Y3FeGe3 in C2/m was studied in Meep, on r2SCAN, where its ER of the wire-grid polarizer (WGP) at 365 nm equals 28.4 dB and its WGP transmittance at 365 nm equals 65 %.